When the Mn-Co-Ni compound MnCoNi$_2$ [P4/mmm] is calculated with r2SCAN, the site moments (Mn) is 3.54 μB, the site moments (Co) is 2.02 μB and the site moments (Ni) is 0.77 μB.
We ran r2SCAN on La2Fe5C4 [Fmmm] and found that its site moments (La) is -0.11 μB.
We ran r2SCAN on VRuPt2 [P4/mmm] and found that its site moments (V) is 1.12 μB, its site moments (Ru) is -0.58 μB and its site moments (Pt) is -0.09 μB.
When Mn3Co [Cmcm] is calculated with r2SCAN, the site moments (Co) is 1.55 μB.
We ran r2SCAN on Ag6CoF12 [R-3] and found that its site moments (Ag) is 0.31 μB and its site moments (Co) is 0.09 μB.
We ran r²SCAN+U on sodium cadmium uranium chloride (Na$_2$CdUCl$_8$) [P2/m] and found that its site moments (U) is 1.88 μB.
We ran r2SCAN on NiIr4CuGa2 [P4/mmm] and found that its site moments (Ni) is 1.15 μB and its site moments (Ir) is 0.25 μB.
We ran r2SCAN on the Ti-Ta-In compound Ti$_6$TaIn$_3$ [P2$_1$/m] and found that its site moments (Ta) is -0.08 μB.
When the Sc-Hf-Fe compound ScHf$_3$Fe$_8$ [R3m] is calculated with r2SCAN, the site moments (Sc) is -0.62 μB.
We ran r2SCAN on InO$_{6}$Ra$_{2}$Zr [Fm$\bar{3}$m] and found that its site moments (O) is 0.17 μB.
When lithium chromium americium fluoride (LiCrAmF$_6$) [P2$_1$/c] is calculated with r²SCAN+U, the site moments (Cr) is 2.74 μB and the site moments (Am) is 5.91 μB.
We ran r²SCAN+U on Cs5U2F12 [C2/m] and found that its site moments (U) is 2.10 μB.
When magnesium cobalt manganese oxide (MgCoMn$_3$O$_8$) [R$\bar{3}$m] is calculated with r²SCAN+U, the site moments (Co) is -2.60 μB and the site moments (Mn) is 2.70 μB.
When the Cr-Ga-Al compound Cr$_4$GaAl [P4/mmm] is calculated with r2SCAN, the site moments (Ga) is -0.10 μB and the site moments (Al) is 0.07 μB.
When Fr2NbF6 [C2/m] is calculated with r2SCAN, the site moments (Nb) is 0.47 μB.
We ran r²SCAN+U+rVV10 on MnBr$_2$Cl [Pnna] and found that its site moments (Mn) is 4.02 μB and its site moments (Br) is -0.11 μB.